[DFT (r2SCAN)] hexagonal ScCo2 (P63/mmc): ω_p = 3.48 eV, v_F,rms = 2.92 ×10⁵ m/s, electrical resistivity times electron MFP = 13.8 ×10⁻¹⁶ Ω m², minimum plasma frequency = 3.29 eV, maximum Drude plasma frequency = 3.84 eV, ρ_0λ along the best axis = 12.0 ×10⁻¹⁶ Ω m²